- Li3SrGaTe4 [P-43m]: DFT (PBEsol) volume of the conventional unit cell (9 atoms) 277.2 Å³, volume per atom 30.80 Å³
- cubic WO3 [Pm-3m]: PET-OMAD-S (machine-learned potential) unit cell volume (4 atoms) 55.13 Å³
- BaTaNO2 [P4mm]: DFT-LDA unit cell volume 67.61 Å³, number of atoms in the cell 5
- tetragonal Cu4Sc2Mg2B [I4/mmm]: DFT (PBEsol) conventional cell volume (18 atoms) 269.6 Å³
- monoclinic Cd7SeSTe5 [Cm]: DFT-LDA volume of the conventional unit cell 861.5 Å³, number of atoms in the cell 28
- orthorhombic Cu2Sr3Ge3 [Cmcm]: r2SCAN meta-GGA conventional cell volume (32 atoms) 787.0 Å³
- NiAs-type CrTe [P63/mmc]: r2SCAN meta-GGA cell volume (Z = 2) 94.95 Å³
- tetragonal B2PN [P-4m2]: DFT (PBE) cell volume V (4 atoms) 35.11 Å³